formula, symmetry, system, functional, remark, result
PdSnS (palladium tin sulfide), "Pca21, #29", -, r²SCAN + spin-orbit coupling, "The undoped crystal's own electrons and holes change the coefficient by 10 μV/K or more up to 10¹⁹ per cm³ at 300 K, up to 10²⁰ at 600 K and up to 10²⁰ at 900 K, and the second set's often at heavier doping and lower temperature too. Those values, of which some even have their sign reversed, hang on the gap, and on giving electrons and holes the same relaxation time. r2SCAN usually makes a gap too narrow. HSE06 gives these bands a gap of 0.33 eV", "undoped Seebeck coefficient (c, 300 K) -251 μV/K; undoped Seebeck coefficient (c, 600 K) -155 μV/K; undoped Seebeck coefficient (c, 900 K) -124 μV/K"
orthorhombic bismuth metasilicate (100) surface, "Cmc21, #36", "half a plane of O termination above Bi, from the bulk band edges", r2SCAN, -, surface electron affinity 0.66 eV
Sc2CoCu2 intermetallic, "I4/mmm, #139", -, r2SCAN, -, interband ε2 (0.5 eV) 55; interband ε2 (0.75 eV) 33; interband ε2 (1 eV) 18; interband ε2 (1.25 eV) 13; interband ε2 (1.5 eV) 16; interband ε2 (2 eV) 14
Hf4CuSi4 on F-terminated diamond(110), -, -, r²SCAN with HSE06 band edges, this method failed its lab check, electron barrier 0.32 eV; hole barrier 4.98 eV
Pd3Co3Pt2Ni2, P4mm, -, EAM (force field), without LO-TO splitting, highest zone-center phonon frequency 255 cm-1
YRu2Sb2 (yttrium ruthenium antimonide), "I4/mmm, #139", Mössbauer hyperfine parameters of 121Sb, r2SCAN, -, isomer shift against InSb (Sb) 2.24 mm/s; quadrupole coupling (Sb) -6.06 mm/s; field gradient Vzz (Sb) 13.8 ×10²¹ V/m²; field gradient's asymmetry (Sb) 0.00
Ni2Co3Cu3Al2 intermetallic, "Pm, #6", -, r2SCAN, doubtful: the result may have an error that comes from the set-up or the analysis, mean distance from the Co site to its first shell of neighbours 2.603 Å
a-Al25Hf12.5O62.5, -, "Si_O defect, averaged over sites", HSE06, this method missed its lab check; a learned potential made the glass; only 1 of 6 sites gave a value, vertical level above valence band (charge 0 to -1) 5.93 eV; vertical level below conduction band (charge 0 to -1) -0.39 eV